DFT results

When BaNi2P4 (Cccm) is calculated with DFT-PBEsol, the calculated energy band gap is 0.00 eV. When HfNb3 (Cmcm) is calculated with DFT (r2SCAN), the calculated energy band gap is 0.00 eV. We ran r²SCAN+SOC on the (100) surface of WAl (P4/nmm) (13.0 Å film) and found that its calculated energy band gap is 0.00 eV. We ran B1WC on C16H14IN3S2 (P1) (at 3 GPa) and found that its calculated energy band gap is 3.43 eV. We ran hybrid DFT (HSE06) on Ta2SeS3 (P-6m2) and found that its calculated energy band gap is 0.00 eV. When Cu3Tl2SeS (R3m) is calculated with DFT (r2SCAN), the calculated energy band gap is 0.00 eV. We ran r²SCAN+rVV10 on C4H2N5NaO (P21/c) and found that its calculated energy band gap is 4.18 eV. When C28H20N2 (P-1) is calculated with r²SCAN+rVV10, the calculated energy band gap is 1.72 eV.